First-principles data

Calculations on IrZnGe2 (Cmcm, orthorhombic) with r2SCAN (remark: metallic, and in good metals electrons carry most of the heat) yield a Pugh's ductility index (B/G) of 2.44, a longitudinal wave velocity of 4.60 km s⁻¹, a shear wave velocity of 2.37 km s⁻¹, a mean sound velocity vm of 2.65 km s⁻¹, a Debye temperature θD of 313 K and a κL,min of 0.82 W/mK.